LiMg4Os2H13(10-11) slab [No. 194], terminated by MgH over MgH3, from the bulk band edges by r²SCAN => surface EA 1.54 eV